Calculated properties

trigonal BaCl<sub>6</sub>CsPu [P-31c, no. 163]
functional: r²SCAN+rVV10
absolute value of the spin moment μ<sub>S</sub> at the Pu site (SOC included): 4.55 Bohr magnetons
net spin magnetisation including spin-orbit coupling: 4.86 μB per formula unit

orthorhombic BaCsSe<sub>4</sub>U [Cmcm, no. 63]
functional: r²SCAN+rVV10
absolute value of the spin moment μ<sub>S</sub> at the U site (SOC included): 1.17 Bohr magnetons

monoclinic Ba<sub>2</sub>K<sub>2</sub>NpO<sub>6</sub> [C2/m, no. 12]
functional: r²SCAN+U
absolute value of the spin moment μ<sub>S</sub> at the Np site (SOC included): 0.98 Bohr magnetons
net spin magnetisation including spin-orbit coupling: 0.95 μB per formula unit

rhombohedral Te<sub>8</sub>Ti<sub>3</sub>V [R-3m, no. 166]
functional: r²SCAN+rVV10
absolute value of the spin moment μ<sub>S</sub> at the V site (SOC included): 1.78 Bohr magnetons
net spin magnetisation including spin-orbit coupling: 1.64 μB per formula unit

orthorhombic Ba<sub>2</sub>NpS<sub>4</sub> [Pbam, no. 55]
functional: r²SCAN+rVV10
absolute value of the spin moment μ<sub>S</sub> at the Np site (SOC included): 2.78 Bohr magnetons
net spin magnetisation including spin-orbit coupling: 2.87 μB per formula unit

Sr3NiIr2O9 [P-3m1]
functional: r²SCAN+U
absolute value of the spin moment μ<sub>S</sub> at the Ni site (SOC included): 1.71 Bohr magnetons
absolute value of the spin moment μ<sub>S</sub> at the Ir site (SOC included): 0.78 Bohr magnetons
absolute value of the spin moment μ<sub>S</sub> at the O site (SOC included): 0.16 Bohr magnetons
net spin magnetisation including spin-orbit coupling: 5.61 μB per formula unit

rhombohedral Cl<sub>6</sub>NaOs [R-3, no. 148]
functional: r²SCAN+rVV10
absolute value of the spin moment μ<sub>S</sub> at the Os site (SOC included): 1.53 Bohr magnetons

orthorhombic Bi<sub>2</sub>CoY<sub>5</sub> [Pnma, no. 62]
functional: r²SCAN+rVV10
absolute value of the spin moment μ<sub>S</sub> at the Co site (SOC included): 1.10 Bohr magnetons
net spin magnetisation including spin-orbit coupling: 0.34 μB per formula unit

orthorhombic Bi<sub>2</sub>IrMnO<sub>8</sub> [Cmmm, no. 65]
functional: r²SCAN+U
absolute value of the spin moment μ<sub>S</sub> at the Mn site (SOC included): 3.53 Bohr magnetons
absolute value of the spin moment μ<sub>S</sub> at the Ir site (SOC included): 0.50 Bohr magnetons

rhombohedral AgCl<sub>6</sub>MoTl<sub>2</sub> [R-3m, no. 166]
functional: r²SCAN+U+rVV10
absolute value of the spin moment μ<sub>S</sub> at the Mo site (SOC included): 2.13 Bohr magnetons

Ca2UN3 [Immm]
functional: r2SCAN
absolute value of the spin moment μ<sub>S</sub> at the U site (SOC included): 0.86 Bohr magnetons

Fe4Pt5Cu [P4/mmm]
functional: r2SCAN
absolute value of the spin moment μ<sub>S</sub> at the Fe site (SOC included): 3.30 Bohr magnetons
net spin magnetisation including spin-orbit coupling: 14.44 μB per formula unit